Q: What does MS-B86bl give for cubic KCdF3 [Pm-3m]?
A: The unit-cell volume is 90.50 Å³ and the number of atoms in the cell is 5.

Task: estimate the LDA result for TiAuAl [F-43m].
Answer: unit-cell volume 214.4 Å³ and number of formula units Z 4

Task: estimate the r2SCAN result for Ti3Cd2B4 [Immm].
Answer: unit-cell volume (Z = 2) 218.5 Å³

Task: estimate the PBE result for SnWO5 [Pm].
Answer: unit-cell volume (Z = 1) 97.60 Å³ and volume per atom 13.94 Å³

Q: What does r2SCAN give for Nb2Pb4C3Ge3 [P3m1]?
A: The unit-cell volume (12 atoms) is 267.8 Å³ and the volume per atom is 22.32 Å³.

Q: What does rev-vdW-DF2 give for CTe2 [R-3c]?
A: The unit-cell volume (hexagonal axes) is 2463 Å³ and the number of formula units Z is 24.

Task: estimate the GFN1-xTB (tight binding) result for AlB3N4 [Imm2] (remark: doubtful: it relaxed to a cell whose proportions differ from the given one's by over 8%).
Answer: unit-cell volume 184.1 Å³ and number of formula units Z 2

Q: What does SevenNet-0 (machine-learned potential) give for SrAu2GeS2Se2 [C2]?
A: The unit-cell volume (16 atoms) is 422.8 Å³ and the volume per atom is 26.42 Å³.

Q: What does r2SCAN give for Mn3OF5 [C2/m]?
A: The unit-cell volume (Z = 4) is 442.8 Å³ and the volume per atom is 12.30 Å³.

Q: What does PET-MAD-S 1.6 (machine-learned potential) give for FeNiB2 [Pmc2_1]?
A: The unit-cell volume is 62.01 Å³ and the number of atoms in the cell is 8.

Q: What does r²SCAN+rVV10 give for Na2ZnI4 [Pnma]?
A: The unit-cell volume (Z = 4) is 1014 Å³ and the volume per atom is 36.20 Å³.

Q: What does PET-OMat-S (machine-learned potential) give for Ta3Mo2Co [P4/mmm]?
A: The unit-cell volume (6 atoms) is 96.53 Å³.

Task: estimate the PBE result for O3-NaTiO2.
Answer: unit-cell volume (hexagonal axes, 12 atoms) 129.1 Å³

Task: estimate the r²SCAN+rVV10 result for Nb2SnS6 [C2/m].
Answer: unit-cell volume 383.7 Å³, number of atoms in the cell 18 and volume per atom 21.31 Å³

Task: estimate the PET-OMAD-S+D3(BJ) (machine-learned potential) result for K2CdTe2 [Ibam].
Answer: unit-cell volume (Z = 4) 691.2 Å³

Q: What does LDA give for K2SeBr6 [Fm-3m]?
A: The unit-cell volume (Z = 4) is 1023 Å³.

Q: What does HSE06+D3 give for YVO2(SeO3)2 [Aem2]?
A: The unit-cell volume (48 atoms) is 600.0 Å³.

Q: What does HSE06 give for Zr4HfCrN6 [C2/m]?
A: The unit-cell volume is 308.0 Å³ and the number of atoms in the cell is 24.

Q: What does PBEsol give for BaAl2TiO6 [R-3]?
A: The unit-cell volume (hexagonal axes, 30 atoms) is 400.3 Å³ and the volume per atom is 13.34 Å³.

Task: estimate the PBEsol result for KPF6 [R-3].
Answer: unit-cell volume (hexagonal axes) 327.0 Å³, number of atoms in the cell 24 and volume per atom 13.62 Å³

Task: estimate the PBEsol result for In2Ga3P2As3 [R3m].
Answer: unit-cell volume (hexagonal axes) 712.6 Å³, number of formula units Z 3 and volume per atom 23.75 Å³

Q: What does r²SCANh give for Ba3Mg4Ge4 [Immm]?
A: The unit-cell volume (Z = 2) is 581.9 Å³.

Q: What does r²SCAN+rVV10 give for CaO2 [I4_1/acd]?
A: The unit-cell volume (24 atoms) is 300.0 Å³.

Task: estimate the r2SCAN result for Tl6WO12 [R-3].
Answer: unit-cell volume (hexagonal axes) 778.1 Å³, number of atoms in the cell 57 and volume per atom 13.65 Å³